Computed values

| Crystal | Symmetry | Functional | Remark | Result |
|---|---|---|---|---|
| La3FeAlS7 | P63 | r2SCAN | - | 11 component of the elastic stiffness tensor in Voigt notation 102 GPa; 12 component of the elastic stiffness tensor in Voigt notation 45.4 GPa; 13 component of the elastic stiffness tensor in Voigt notation 48.3 GPa; 33 component of the elastic stiffness tensor in Voigt notation 66.2 GPa; 44 component of the elastic stiffness tensor in Voigt notation 34.1 GPa |
| YSc2Zr3N6 | C2/m | r2SCAN | - | 11 component of the elastic stiffness tensor in Voigt notation 448 GPa; 12 component of the elastic stiffness tensor in Voigt notation 114 GPa; 13 component of the elastic stiffness tensor in Voigt notation 123 GPa; 22 component of the elastic stiffness tensor in Voigt notation 448 GPa; 23 component of the elastic stiffness tensor in Voigt notation 124 GPa; 33 component of the elastic stiffness tensor in Voigt notation 432 GPa |
| C12H10Br2CdN4S2 | C2/c | r²SCAN+rVV10 | - | 46 component of the elastic stiffness tensor in Voigt notation 1.0 GPa |
| intermetallic Ca₂PtGa₂ | C2/m, no. 12 | r2SCAN | - | 11 component of the elastic stiffness tensor in Voigt notation 69.1 GPa; 12 component of the elastic stiffness tensor in Voigt notation 44.9 GPa; 13 component of the elastic stiffness tensor in Voigt notation 35.2 GPa; 22 component of the elastic stiffness tensor in Voigt notation 94.8 GPa; 23 component of the elastic stiffness tensor in Voigt notation 51.9 GPa; 33 component of the elastic stiffness tensor in Voigt notation 86.5 GPa |
| zinc manganese gallium selenide ZnMnGa₄Se₈ | C2, no. 5 | r²SCAN+rVV10 and PBEsol+U | - | 46 component of the elastic stiffness tensor in Voigt notation 0.0 GPa |
| Hf3Pd2CuAl3 | P-62m | r2SCAN | - | 11 component of the elastic stiffness tensor in Voigt notation 238 GPa; 12 component of the elastic stiffness tensor in Voigt notation 80.1 GPa; 13 component of the elastic stiffness tensor in Voigt notation 141 GPa; 33 component of the elastic stiffness tensor in Voigt notation 151 GPa; 44 component of the elastic stiffness tensor in Voigt notation 102 GPa |
| intermetallic MgAg₂Au₃ | Cmmm, no. 65 | r2SCAN | - | 11 component of the elastic stiffness tensor in Voigt notation 142 GPa; 12 component of the elastic stiffness tensor in Voigt notation 92.7 GPa; 13 component of the elastic stiffness tensor in Voigt notation 110 GPa; 22 component of the elastic stiffness tensor in Voigt notation 143 GPa; 23 component of the elastic stiffness tensor in Voigt notation 110 GPa; 33 component of the elastic stiffness tensor in Voigt notation 142 GPa |
| intermetallic TaRh₅ | Cmmm, no. 65 | r2SCAN | - | 44 component of the elastic stiffness tensor in Voigt notation 185 GPa; 55 component of the elastic stiffness tensor in Voigt notation 194 GPa; 66 component of the elastic stiffness tensor in Voigt notation 182 GPa |
| intermetallic Zr₂Pd₉In | P4/mmm, no. 123 | r2SCAN | - | 11 component of the elastic stiffness tensor in Voigt notation 256 GPa; 12 component of the elastic stiffness tensor in Voigt notation 136 GPa; 13 component of the elastic stiffness tensor in Voigt notation 136 GPa; 33 component of the elastic stiffness tensor in Voigt notation 249 GPa; 44 component of the elastic stiffness tensor in Voigt notation 93.1 GPa; 66 component of the elastic stiffness tensor in Voigt notation 95.8 GPa |
| Tl₆TeO₁₂ | R-3, no. 148 | r2SCAN | - | 15 component of the elastic stiffness tensor in Voigt notation 9.6 GPa |
| SrPd2Sn | R-3m | r2SCAN | - | 11 component of the elastic stiffness tensor in Voigt notation 141 GPa; 12 component of the elastic stiffness tensor in Voigt notation 66.3 GPa; 13 component of the elastic stiffness tensor in Voigt notation 26.7 GPa; 33 component of the elastic stiffness tensor in Voigt notation 73.8 GPa; 44 component of the elastic stiffness tensor in Voigt notation 15.6 GPa; 14 component of the elastic stiffness tensor in Voigt notation -1.1 GPa |
| Al₂Si₂O₅(OH)₄ | Cc, no. 9 | r²SCAN+rVV10 | - | 44 component of the elastic stiffness tensor in Voigt notation 6.8 GPa; 55 component of the elastic stiffness tensor in Voigt notation 6.0 GPa; 66 component of the elastic stiffness tensor in Voigt notation 67.9 GPa; 15 component of the elastic stiffness tensor in Voigt notation 4.9 GPa; 25 component of the elastic stiffness tensor in Voigt notation 4.1 GPa; 35 component of the elastic stiffness tensor in Voigt notation 7.5 GPa |
| intermetallic PdAgAu₆ | Amm2, no. 38 | r2SCAN | - | 11 component of the elastic stiffness tensor in Voigt notation 211 GPa; 12 component of the elastic stiffness tensor in Voigt notation 115 GPa; 13 component of the elastic stiffness tensor in Voigt notation 116 GPa; 22 component of the elastic stiffness tensor in Voigt notation 204 GPa; 23 component of the elastic stiffness tensor in Voigt notation 139 GPa; 33 component of the elastic stiffness tensor in Voigt notation 198 GPa |
| intermetallic LaHf₂Ir₂ | I4/mmm, no. 139 | r2SCAN | - | 11 component of the elastic stiffness tensor in Voigt notation 189 GPa; 12 component of the elastic stiffness tensor in Voigt notation 118 GPa; 13 component of the elastic stiffness tensor in Voigt notation 110 GPa; 33 component of the elastic stiffness tensor in Voigt notation 185 GPa; 44 component of the elastic stiffness tensor in Voigt notation 22.4 GPa; 66 component of the elastic stiffness tensor in Voigt notation 48.0 GPa |
| CsV₂SbO₈ | P2₁/c, no. 14 | r2SCAN | - | 11 component of the elastic stiffness tensor in Voigt notation 105 GPa; 12 component of the elastic stiffness tensor in Voigt notation 22.9 GPa; 13 component of the elastic stiffness tensor in Voigt notation 23.0 GPa; 22 component of the elastic stiffness tensor in Voigt notation 32.4 GPa; 23 component of the elastic stiffness tensor in Voigt notation 7.7 GPa; 33 component of the elastic stiffness tensor in Voigt notation 39.8 GPa |
| yttrium scandium arsenide Y₃ScAs₄ | Cmmm, no. 65 | r2SCAN | - | 44 component of the elastic stiffness tensor in Voigt notation 45.8 GPa; 55 component of the elastic stiffness tensor in Voigt notation 80.8 GPa; 66 component of the elastic stiffness tensor in Voigt notation 45.8 GPa |
| hafnium selenide Hf₂Se₃ | Cc, no. 9 | r2SCAN | - | 44 component of the elastic stiffness tensor in Voigt notation 55.4 GPa; 55 component of the elastic stiffness tensor in Voigt notation 56.3 GPa; 66 component of the elastic stiffness tensor in Voigt notation 45.7 GPa; 15 component of the elastic stiffness tensor in Voigt notation -1.2 GPa; 25 component of the elastic stiffness tensor in Voigt notation -1.0 GPa; 35 component of the elastic stiffness tensor in Voigt notation -2.2 GPa |
| intermetallic Pd₂Zn₃Al | C2/c, no. 15 | r2SCAN | - | 44 component of the elastic stiffness tensor in Voigt notation 68.5 GPa; 55 component of the elastic stiffness tensor in Voigt notation 5.1 GPa; 66 component of the elastic stiffness tensor in Voigt notation 69.8 GPa; 15 component of the elastic stiffness tensor in Voigt notation -1.7 GPa; 25 component of the elastic stiffness tensor in Voigt notation -1.6 GPa; 35 component of the elastic stiffness tensor in Voigt notation 4.3 GPa |
| intermetallic CoIr₅Al₆ | Cmmm, no. 65 | r2SCAN | - | 44 component of the elastic stiffness tensor in Voigt notation 143 GPa; 55 component of the elastic stiffness tensor in Voigt notation 144 GPa; 66 component of the elastic stiffness tensor in Voigt notation 93.5 GPa |
| monoclinic InPO₄·2H₂O | - | r2SCAN | - | 44 component of the elastic stiffness tensor in Voigt notation 19.0 GPa; 55 component of the elastic stiffness tensor in Voigt notation 21.9 GPa; 66 component of the elastic stiffness tensor in Voigt notation 44.7 GPa; 15 component of the elastic stiffness tensor in Voigt notation 13.2 GPa; 25 component of the elastic stiffness tensor in Voigt notation 8.4 GPa; 35 component of the elastic stiffness tensor in Voigt notation 8.6 GPa |
| rubidium potassium plutonium oxide Rb₂KPuO₅ | Immm, no. 71 | r2SCAN | - | 11 component of the elastic stiffness tensor in Voigt notation 115 GPa; 12 component of the elastic stiffness tensor in Voigt notation 21.9 GPa; 13 component of the elastic stiffness tensor in Voigt notation 25.7 GPa; 22 component of the elastic stiffness tensor in Voigt notation 57.9 GPa; 23 component of the elastic stiffness tensor in Voigt notation 26.4 GPa; 33 component of the elastic stiffness tensor in Voigt notation 96.7 GPa |
| intermetallic Co₂Ni₃Pt₃ | Immm, no. 71 | r2SCAN | - | 11 component of the elastic stiffness tensor in Voigt notation 295 GPa; 12 component of the elastic stiffness tensor in Voigt notation 215 GPa; 13 component of the elastic stiffness tensor in Voigt notation 185 GPa; 22 component of the elastic stiffness tensor in Voigt notation 303 GPa; 23 component of the elastic stiffness tensor in Voigt notation 170 GPa; 33 component of the elastic stiffness tensor in Voigt notation 339 GPa |
| dysprosium manganese phosphide Dy₂Mn₁₂P₇ | P-6, no. 174 | r2SCAN | - | 11 component of the elastic stiffness tensor in Voigt notation 194 GPa; 12 component of the elastic stiffness tensor in Voigt notation 34.8 GPa; 13 component of the elastic stiffness tensor in Voigt notation 44.1 GPa; 33 component of the elastic stiffness tensor in Voigt notation 167 GPa; 44 component of the elastic stiffness tensor in Voigt notation 84.3 GPa |
| BaTe₃O₇ | P2₁/c, no. 14 | r2SCAN | - | 11 component of the elastic stiffness tensor in Voigt notation 85.2 GPa; 12 component of the elastic stiffness tensor in Voigt notation 24.8 GPa; 13 component of the elastic stiffness tensor in Voigt notation 21.3 GPa; 22 component of the elastic stiffness tensor in Voigt notation 77.9 GPa; 23 component of the elastic stiffness tensor in Voigt notation 22.6 GPa; 33 component of the elastic stiffness tensor in Voigt notation 49.6 GPa |
| intermetallic Nb₂FePdSn₂ | I-42d, no. 122 | r2SCAN | - | 11 component of the elastic stiffness tensor in Voigt notation 256 GPa; 12 component of the elastic stiffness tensor in Voigt notation 115 GPa; 13 component of the elastic stiffness tensor in Voigt notation 109 GPa; 33 component of the elastic stiffness tensor in Voigt notation 265 GPa; 44 component of the elastic stiffness tensor in Voigt notation 67.7 GPa; 66 component of the elastic stiffness tensor in Voigt notation 58.6 GPa |
| nickel chromium titanium sulfide NiCrTiS₄ | Imma, no. 74 | r2SCAN | - | 11 component of the elastic stiffness tensor in Voigt notation 156 GPa; 12 component of the elastic stiffness tensor in Voigt notation 66.9 GPa; 13 component of the elastic stiffness tensor in Voigt notation 51.9 GPa; 22 component of the elastic stiffness tensor in Voigt notation 163 GPa; 23 component of the elastic stiffness tensor in Voigt notation 66.7 GPa; 33 component of the elastic stiffness tensor in Voigt notation 114 GPa |
| Bi₃Te₂S₂ | C2/m, no. 12 | r²SCAN+rVV10 | - | 46 component of the elastic stiffness tensor in Voigt notation -4.7 GPa |
| intermetallic LuV₂Al₂₀ | Fd-3m, no. 227 | r2SCAN | - | 11 component of the elastic stiffness tensor in Voigt notation 178 GPa; 12 component of the elastic stiffness tensor in Voigt notation 64.1 GPa; 44 component of the elastic stiffness tensor in Voigt notation 70.5 GPa |
| Fe2Co4Ge2C | I4/mmm | r2SCAN | - | 11 component of the elastic stiffness tensor in Voigt notation 290 GPa; 12 component of the elastic stiffness tensor in Voigt notation 107 GPa; 13 component of the elastic stiffness tensor in Voigt notation 146 GPa; 33 component of the elastic stiffness tensor in Voigt notation 319 GPa; 44 component of the elastic stiffness tensor in Voigt notation 70.4 GPa; 66 component of the elastic stiffness tensor in Voigt notation 107 GPa |
| Zr6As2N | C2/m | r2SCAN | - | 46 component of the elastic stiffness tensor in Voigt notation 12.5 GPa |
| Ca2Au5Si | I4mm | r2SCAN | elastically unstable | 11 component of the elastic stiffness tensor in Voigt notation 80.1 GPa; 12 component of the elastic stiffness tensor in Voigt notation 84.5 GPa; 13 component of the elastic stiffness tensor in Voigt notation 71.9 GPa; 33 component of the elastic stiffness tensor in Voigt notation 80.3 GPa; 44 component of the elastic stiffness tensor in Voigt notation 10.0 GPa; 66 component of the elastic stiffness tensor in Voigt notation 24.2 GPa |
| intermetallic TaPd₈Au₂ | C2/m, no. 12 | r2SCAN | - | 44 component of the elastic stiffness tensor in Voigt notation 87.3 GPa; 55 component of the elastic stiffness tensor in Voigt notation 51.4 GPa; 66 component of the elastic stiffness tensor in Voigt notation 86.2 GPa; 15 component of the elastic stiffness tensor in Voigt notation -18.6 GPa; 25 component of the elastic stiffness tensor in Voigt notation -0.9 GPa; 35 component of the elastic stiffness tensor in Voigt notation 17.2 GPa |